{"formula": "tetragonal ordered In₀.₅Al₀.₅Sb", "sg": "P-4m2, no. 115", "xc": "DFT (r2SCAN)", "remark": "signs depend on the cell's orientation", "d31 (SHG) [pm/V]": -135}
{"formula": "tetragonal Mg₂Ir₂AgZn₅", "sg": "P4/mbm, no. 127", "xc": "DFT (r2SCAN)", "color coordinate L*": 80, "CIELAB red-green coordinate a*": 1, "b* coordinate in CIELAB colour space": 8, "chroma (C*_ab)": 8}
{"formula": "cubic SiAs₄Se₈", "sg": "F-43m, no. 216", "case": "F_{Se} center, Wyckoff position 16e (0.12, 0.12, 0.12), at the chemical potential limit most favorable to the defect", "xc": "r2SCAN+rVV10 with HSE06 band edges", "defect formation energy ΔH_D,q (q = +1, E_F = E_V) [eV]": -0.01, "defect formation energy ΔH_D,q (q = -1, E_F = E_V) [eV]": 1.85}
{"formula": "tetragonal Hf₅Se₄", "sg": "I4/m, no. 87", "xc": "DFT (r2SCAN)", "incompressibility [GPa]": 95}
{"formula": "orthorhombic InGa₂NAs₂", "sg": "Imm2, no. 44", "case": "Si_{Ga} center (next to 4 As), x_Si = 25%", "xc": "hybrid DFT (HSE06)", "density of states within about 0.4 eV of the Fermi energy [states/eV per atom]": 0.161}
{"formula": "hexagonal Ti₄C₂SbAs", "sg": "P-6m2, no. 187", "xc": "DFT (r2SCAN)", "width of the energy range where the principal components of Re ε differ in sign [eV]": 0.00, "mean interband ε″ (800–2500 nm)": 41}
{"formula": "tetragonal CaFePH", "sg": "P4/nmm, no. 129", "xc": "DFT (r2SCAN)", "shear modulus G [GPa]": 49, "elastic modulus [GPa]": 116}
{"formula": "weberite calcium pyroantimonate", "case": "Co_{Sb} center, Wyckoff 4d, x = 0.25, y = 0.25, z = 0.75", "xc": "r2SCAN with HSE06 band edges", "remark": "further charges may be stable", "(0/+1) charge transition level above the VBM [eV]": 0.85, "(0/+1) charge transition level below the CBM [eV]": 2.93, "(-1/0) charge transition level above the VBM [eV]": 1.21, "(-1/0) charge transition level below the CBM [eV]": 2.58, "(-2/-1) charge transition level above the VBM [eV]": 2.39, "(-2/-1) charge transition level below the CBM [eV]": 1.39}
{"formula": "rhombohedral Pa₂PoO₇", "sg": "R-3m, no. 166", "xc": "r2SCAN shifted to the HSE06 gap + SOC", "E_onset (direct absorption, α = 1/μm) [eV]": 3.86, "theoretical absorption onset relative to the band gap [eV]": 0.35, "E_onset (direct absorption, α = 10/μm) [eV]": 3.89, "absorption coefficient at 589 nm from direct transitions [per μm]": 0.00, "η_max of an ideal 0.5 μm thick solar cell (direct transitions only) [%]": 0.1}
{"formula": "triclinic C₆H₄F₈N₂O₆", "sg": "P-1, no. 2", "xc": "HSE06+D3", "theoretical band gap [eV]": 6.4}
{"formula": "cubic Tb₂MnSe₄", "sg": "Fd-3m, no. 227", "xc": "DFT (r2SCAN)", "remark": "4f levels left out", "theoretical band gap [eV]": 1.5}
{"formula": "KTlGeSe3", "sg": "C2/m", "xc": "r2SCAN+rVV10", "Bader volume averaged over K sites [Å^3]": 22.8, "Bader volume averaged over Tl sites [Å^3]": 31.5, "Bader volume averaged over Ge sites [Å^3]": 15.5, "Bader volume averaged over Se sites [Å^3]": 36.8}